Calculated properties

the study of doping limits (r²SCAN, against HSE06's band edges) predicts that YIn3S6 in P2_1/m has an E_CBM − E_pin for n-type doping of -0.01 eV. the study of doping limits (r²SCAN+rVV10, against HSE06's band edges) predicts that Cu2CdGeTe3S in Cm has an E_CBM − E_pin for n-type doping of 0.32 eV and a p-type doping limit relative to the valence band maximum of -0.14 eV. the study of doping limits (r²SCAN, against HSE06's band edges) gives MgZnSi2As4 in I-4 an E_CBM − E_pin for n-type doping of 0.34 eV and a p-type doping limit relative to the valence band maximum of 0.18 eV.